First-principles data

With OFR2, we obtain for Pb2Sn2S3Te (Cm) a strong-absorption onset (α = 10 μm⁻¹) of 1.101 eV, a R at 589 nm of 55.90 %, a n at 589 nm of 5.317, an optical extinction coefficient at a wavelength of 589 nm of 2.885, a n at 193 nm of 1.049 and an optical extinction coefficient at a wavelength of 193 nm of 1.695.

Measurements on unstrained BaO (Fm-3m) find a refractive index of 1.98 (at 589.3 nm, 293 K). With TASK, we obtain for B8 BaO ((11-20) biaxial strain, ε = -2.4%) a strong-absorption onset (α = 10 μm⁻¹) of 5.245 eV, a R at 589 nm of 10.31 %, a n at 589 nm of 1.946, an optical extinction coefficient at a wavelength of 589 nm of 0.000, a n at 193 nm of 2.347 and an optical extinction coefficient at a wavelength of 193 nm of 0.599.

With r2SCAN, we obtain for F4HgSr (P4/mmm) a strong-absorption onset (α = 10 μm⁻¹) of 4.400 eV, a R at 589 nm of 6.164 %, a n at 589 nm of 1.661, an optical extinction coefficient at a wavelength of 589 nm of 0.000, a n at 193 nm of 1.653 and an optical extinction coefficient at a wavelength of 193 nm of 0.396.

Calculations on Al2SSeTe (P1) with TASK yield a strong-absorption onset (α = 10 μm⁻¹) of 4.389 eV, a R at 589 nm of 15.14 %, a n at 589 nm of 2.274, an optical extinction coefficient at a wavelength of 589 nm of 0.000, a n at 193 nm of 2.529 and an optical extinction coefficient at a wavelength of 193 nm of 1.379.